Computed values

| compound | symmetry | system | theory | result |
|---|---|---|---|---|
| Ge5Si3 | Pm, no. 6 | +3.6% biaxial strain in the (001) plane | Tersoff (force field) | lowest Γ-point phonon frequency excluding acoustic modes (imaginary reported as negative) 110.6 cm⁻¹ |
| Mn4AuS8 | F-43m, no. 216 | - | r2SCAN meta-GGA | reflectance at a wavelength of 450 nm 38 %; reflectance at a wavelength of 550 nm 36 %; reflectance at a wavelength of 633 nm 37 %; reflectance at a wavelength of 650 nm 38 % |
| YScZn | I4mm, no. 107 | - | r2SCAN meta-GGA | interband imaginary permittivity ε″ at 0.5 eV 46; interband imaginary permittivity ε″ at 0.75 eV 41; interband imaginary permittivity ε″ at 1 eV 39; interband imaginary permittivity ε″ at 1.25 eV 29; interband imaginary permittivity ε″ at 1.5 eV 19; interband imaginary permittivity ε″ at 2 eV 16 |
| Ru5Ir3 | Pmm2 | - | r2SCAN meta-GGA | unscreened Drude plasma energy 7.45 eV; lowest of the three principal unscreened plasma energies 6.91 eV; α_s (opaque sample) 28 %; visible transmittance T_vis at a film thickness of 10 nm 7 %; width of the energy range where the principal components of Re ε differ in sign 0.00 eV; avg. Im ε_inter for λ from 800 to 2500 nm 54 |